Calculated properties

We ran GFN1-xTB (tight binding) on GeC [No. 136] and found that its energy relative to the R3m structure is 83.24 meV/atom.
When InN is calculated with DFT-PBEsol, the energy relative to the R3m structure is -6.62 meV/atom.